Within r²SCAN+rVV10, P2Rb2Ti (Ibam) (600 K) is found to have a frequency below which heat is carried in 100 nm grains (50%) of 81 cm-1 and a frequency below which heat is carried in 100 nm grains (90%) of 356 cm-1. GeRb2S3 (C2/m) (300 K) was studied in r²SCAN+rVV10, where its frequency below which heat is carried in 100 nm grains (50%) equals 34 cm-1 and its frequency below which heat is carried in 100 nm grains (90%) equals 91 cm-1. Within r2SCAN, NaYS2 (sodium yttrium sulfide) (R-3m) (300 K) is found to have a frequency below which heat is carried in 100 nm grains (50%) of 93 cm-1 and a frequency below which heat is carried in 100 nm grains (90%) of 185 cm-1. Within r2SCAN, ZnGaON (Pmc21) (at 600 K) is found to have a frequency below which heat is carried in 100 nm grains (50%) of 99 cm-1 and a frequency below which heat is carried in 100 nm grains (90%) of 213 cm-1. Cr5Se8Zn (F-43m) (300 K) was studied in r2SCAN, where its frequency below which heat is carried in 100 nm grains (50%) equals 54 cm-1 and its frequency below which heat is carried in 100 nm grains (90%) equals 128 cm-1. Within r2SCAN, HfFeRuSn (F-43m) (at 600 K) is found to have a frequency below which heat is carried in 100 nm grains (50%) of 103 cm-1 and a frequency below which heat is carried in 100 nm grains (90%) of 172 cm-1. EuS3Zr (Pnma) (300 K) was studied in r2SCAN, where its frequency below which heat is carried in 100 nm grains (50%) equals 67 cm-1 and its frequency below which heat is carried in 100 nm grains (90%) equals 193 cm-1. Within r²SCAN+rVV10, YAgTeSe (P21) (at 300 K) is found to have a frequency below which heat is carried in 100 nm grains (50%) of 34 cm-1 and a frequency below which heat is carried in 100 nm grains (90%) of 144 cm-1.